Formula	Space group	System	Method	Result
K4SeSO6	P3m1	biaxial ε∥ = -1%, (0001) plane	HSE06+BSE	lowest direct exciton binding energy 2.028 eV; E_opt (first bright exciton) 4.176 eV; BSE refractive index at 589 nm 1.730
YbBr2	Pbca	at 300 K	r2SCAN+rVV10	a-axis lattice thermal conductivity of a single 100 nm grain 0.92 W/mK; grain-interior phonon thermal conductivity parallel to b at 100 nm grain size 0.55 W/mK; c-axis lattice thermal conductivity of a single 100 nm grain 0.86 W/mK